At the r2SCAN level, LaOS [No. 64] (absolute temperature 600 K) shows a lattice contribution to the thermal conductivity parallel to a of 1.8 W/(m K), a b-axis lattice thermal conductivity of 3.5 W/(m K) and a lattice thermal conductivity along the c axis of 3.5 W/(m K).
According to r²SCAN shifted to the HSE06 gap, LiCoTiSe3 [No. 11] has a calculated energy difference ΔE (absorption onset minus band gap) of 0.05 eV, a direct optical absorption onset E_onset at 10 μm⁻¹ of 1.03 eV, an absorption coefficient at 589 nm from direct transitions of 31 per μm and an ideal PCE at 0.5 μm absorber thickness (direct transitions only) of 25.0 %.
At the PET-OMat-S (machine-learned potential) level, WMo4Si3 [No. 140] shows a second-order elastic constant C44 of 98.76 GPa, a Voigt-Reuss-Hill Poisson ratio ν_VRH of 0.278, a longitudinal wave velocity of the polycrystalline aggregate of 6.546 km s⁻¹, a speed of sound (shear waves, polycrystal) of 3.632 km s⁻¹ and a Debye temperature from elastic constants of 494.2 K.
At the r2SCAN level, Y6Al2C [No. 225] shows an imaginary part of the dielectric constant due to interband transitions at 3 eV of 8.9 and an imaginary part of the dielectric constant due to interband transitions at 5 eV of 7.1.
At the LDA level, Ba2PtCu [No. 38] shows a D(E) averaged from about 0.2 eV below to about 0.2 eV above EF of 0.657 states/eV per atom and an average Fermi velocity of 4.312 10⁵ m/s.
At the r²SCAN with HSE06 band edges level, boron-site germanium (GeB) in lambda-PrBO3 (remark: further charges may be stable; 4f levels left out) shows a (+/-) defect level above the top of the valence band of 3.43 eV and a (+/-) defect level below the bottom of the conduction band of 2.92 eV.
According to r²SCAN with HSE06 band edges, In vacancy in In2SnO5 [Cmcm] (remark: further charges may be stable) has an emission FWHM at 300 K for hole capture in charge state 0 of 0.63 eV.
According to r2SCAN, the (02-21) surface of Ca9Sc2O12 [P-3m1] (remark: may be polar) has a surface energy γ of 1.23 J m⁻².
At the r²SCAN+rVV10 level, Tl3BiS3 [No. 11] shows a mean atomic volume of 28.7 Å³ per atom.
According to r2SCAN, BaUO4 [Pbcm] (at 600 K) has a median heat-carrier MFP of 3.1 nm, a median speed of heat-carrying phonons of 2.2 km s⁻¹ and a median lifetime of heat-carrying phonons of 2.1 ps.
At the B3LYP level, Rb2NaCrCl6 [No. 225] shows a calculated width of the largest electronic gap close to EF of 4.066 eV, a calculated energy gap between occupied and unoccupied states of 4.066 eV and a maximum spin magnetic moment on a single atom of 2.703 μB.
According to r2SCAN, CaRu4B4 [No. 137] has a (ρλ)_max (worst transport axis) of 14.3 ×10⁻¹⁶ Ω m².